HfV₂B₆ [P6/mmm]; LDA; unit cell volume: 74.66 Å³; number of formula units Z: 1; volume per atom: 8.296 Å³
CsSrInCl₆ [P312]; r²SCAN+D3(BJ); unit cell volume: 325.8 Å³; number of atoms in the cell: 9
Y₂ZrPd₅Al₂ [P4/mbm]; r²SCAN; unit cell volume (Z = 2): 367.2 Å³
Hg₃AsF₆ [P3̄1m]; r²SCAN+rVV10; unit cell volume (Z = 1): 159.0 Å³; volume per atom: 15.90 Å³
Mg₂KAlTe₄ [I4̄2m]; HSE06; unit cell volume: 559.0 Å³; number of atoms in the cell: 16
Li₃FeO₂F₂ [P2/c]; r²SCAN+U; unit cell volume (Z = 2): 140.5 Å³
Cu₅S₃ [P6₃/mmc]; PBEsol; unit cell volume (16 atoms): 256.2 Å³; volume per atom: 16.01 Å³
Mg2Ni3Si [R-3m]; r²SCAN; unit cell volume (hexagonal axes): 232.7 Å³; number of formula units Z: 3